DFT results

Task: estimate the r²SCAN result for a (100)-oriented surface of YScO$_{2}$S (#99) (top layer half a layer of YO, then ScOS, from the bulk band edges).
Answer: valence band maximum below the vacuum level 4.5 eV

Q: What does HSE06 give for the complex formed by C at the O position and La at the Hf position in m-hafnium dioxide (remark: the host may rearrange around C_O–La_Hf(+5); C_O–La_Hf(+5) may not be converged)?
A: The metastable (+5/+4) level relative to the valence band maximum is 2.89 eV and the metastable (+5/+4) level's depth below the conduction band minimum is 2.80 eV.

Task: estimate the r²SCAN result for NbMnB (Pmma).
Answer: Nb 4d electron count per atom (filled states) 4.2, occupied Nb 4d band center relative to the Fermi level -2.95 eV, Mn 3d electron count per atom (filled states) 5.7, occupied Mn 3d band center relative to the Fermi level -2.36 eV, B 2p electron count per atom (filled states) 2.6 and occupied B 2p band center relative to the Fermi level -3.71 eV

Q: What does r²SCAN give for Fe$_{6}$Al$_{3}$VSi$_{2}$ (#65) ([001] axis strained uniaxially by -0.8%)?
A: The V/N is 11 Å³ per atom.

Task: estimate the r²SCAN result for Zr$_{6}$MnTe$_{2}$ (#189).
Answer: ε$_{2}$^inter(0.5 eV) 61, ε$_{2}$^inter(0.75 eV) 47, ε$_{2}$^inter(1 eV) 37, ε$_{2}$^inter(1.25 eV) 34, ε$_{2}$^inter(1.5 eV) 31 and ε$_{2}$^inter(2 eV) 24

Task: estimate the r²SCAN result for Ca$_{6}$Zn$_{2}$N (#225) (remark: the magnetic order is undecided).
Answer: largest local moment 0.02 μ_B, net magnetization 0.04 T and unsigned degree of spin polarisation at E$_{F}$ 9 %

Q: What does derived from the RPA on the volume (on r2SCAN's orbitals) give for ThSi (thorium monosilicide) (#63)?
A: The Th mass concentration at the RPA equilibrium volume is 7.97 g cm⁻³.

Q: What does r²SCAN give for Ti2FeNiSb2 (R3m)?
A: The largest electro-optic tensor element r$_{ij}$ is 2.38 pm/V, the max. electro-optic FOM (n³r) is 219 pm/V and the maximum electro-optic figure of merit n³r/ε (ε along the field) is 7.01 pm/V.

Q: What does r2SCAN+rVV10 give for Ba$_{4}$Bi$_{5}$As$_{2}$ (#10)?
A: The optical absorption per unit volume of a small spherical particle in water between 400 and 700 nm is 21 μm²/μm³ and the optical absorption per unit volume of a small spherical particle in water between 700 and 1350 nm is 6.3 μm²/μm³.

Q: What does r²SCAN give for BiMnO3 (Pnma)?
A: The size of the spin moment per manganese atom with spin-orbit interaction included is 3.43 μ_B and the total spin moment (SOC included) is 3.99 μB per formula unit.

Task: estimate the r²SCAN result for Hg at the Au position in Pt$_{6}$AuGa (#123) (site fraction 1/4).
Answer: electronic density of states near the Fermi level (within about 0.4 eV) 0.812 states/eV per atom

Task: estimate the r²SCAN result for Ca$_{2}$MgRhO$_{6}$ (#12) (remark: has imaginary modes; may be too low, without LO-TO splitting).
Answer: largest phonon frequency in the Brillouin zone 752 cm^-1

Q: What does r2SCAN+rVV10 give for LaIn$_{2}$PuTe$_{4}$ (#10)?
A: The energy above the convex hull is 91 meV/atom, the energy of cohesion is 3.99 eV atom⁻¹, the density ρ is 6.56 g cm⁻³ and the heat of formation with spin-orbit effects included is -1.061 eV atom⁻¹.

Task: estimate the HSE06 result for Bi$_{3}$AuSe$_{2}$ (#164).
Answer: calculated VBM–CBM gap 0.0 eV

Task: estimate the HSE06 result for the complex formed by Na at the Zn position and interstitial Li in ZnO (zinc monoxide) (remark: a level of Na_Zn may be missing).
Answer: E$_{b}$ for Fermi energy at the valence band edge (energy released on pairing) 0.66 eV, E$_{b}$ for Fermi energy at mid-gap (energy released on pairing) 0.66 eV, E$_{b}$ for Fermi energy at the conduction band edge (energy released on pairing) 0.66 eV and E$_{b}$ for neutral pair from neutral constituents (energy released on pairing) 3.19 eV

Task: estimate the r²SCAN result for CmTeF (#129).
Answer: energy above the convex hull 48 meV/atom, energy of cohesion 5.03 eV atom⁻¹, density ρ 9.88 g cm⁻³, net magnetisation 0.00 μB per formula unit and heat of formation with spin-orbit effects included -2.683 eV atom⁻¹

Q: What does r²SCAN give for Sr(AsF6)2 (Pm-3m)?
A: The V/N is 16 Å³ per atom.

Q: What does r²SCAN give for Mg$_{14}$HfNb (#38)?
A: The PDOS(E$_{F}$) of hafnium 5d orbitals per eV per atom of Hf is 1.62 and the PDOS(E$_{F}$) of niobium 4d orbitals per eV per atom of Nb is 1.54.

Task: estimate the r²SCAN result for K$_{3}$NaHg$_{2}$F$_{9}$ (#164).
Answer: Curie temperature T$_{C}$ 124 K, T$_{ord}$ (mean field) 321 K, paramagnetic Curie–Weiss temperature 288 K and energy span of the magnon dispersion 1360 meV

Q: What does r2SCAN+rVV10 give for the Cd(0001)–rhombohedral trifluoride-type AlF$_{3}$(10$\bar{1}$0) interface (remark: this method failed a lab check: a work of adhesion's change between two substrates)?
A: The reversible work per unit area to separate the interface into two free surfaces is 0.18 J m⁻², the work of adhesion (lesser of the work of separation and twice the metal surface energy) is 0.18 J m⁻² and the equilibrium contact angle is 127 degrees.

Q: What does r2SCAN+rVV10 and r2SCAN give for HfP2S6 (R3)?
A: The C11 is 70.3 GPa, the C12 is 20.4 GPa, the C13 is 1.9 GPa, the C33 is 28.9 GPa, the C44 is 7.6 GPa and the C14 is -0.5 GPa.

Task: estimate the HSE06 result for the complex formed by O at the C position and a vacancy on the C sublattice in 4H-carborundum (#186).
Answer: M$_{tot}$ (q = +4) 0 μ_B, M$_{tot}$ (q = +2) 0 μ_B, M$_{tot}$ (q = +1) 1 μ_B, M$_{tot}$ (q = 0) 0 μ_B and M$_{tot}$ (q = -1) 1 μ_B

Task: estimate the r2SCAN with HSE06 band edges result for Ga on In's site in luzonite-type InGa3P4 (P-43m) (in the growth that favours it most) (remark: Its formation energy is below zero at every Fermi level, so either the crystal takes up this defect in bulk, or a competing phase that would limit it isn't listed).
Answer: formation energy with the Fermi level at midgap -0.18 eV

Q: What does r2SCAN+rVV10 give for CsPSeS$_{2}$ (#71)?
A: The root-mean-square displacement of cesium atoms along a at 298 K is 0.159 angstrom, the rms displacement u$_{rms}$ of Cs along [010] at T = 298 K is 0.170 angstrom, the √⟨u_c²⟩ of Cs at 298 K is 0.182 angstrom, the root-mean-square displacement of phosphorus atoms along a at 298 K is 0.140 angstrom, the rms displacement u$_{rms}$ of P along [010] at T = 298 K is 0.171 angstrom and the √⟨u_c²⟩ of P at 298 K is 0.138 angstrom.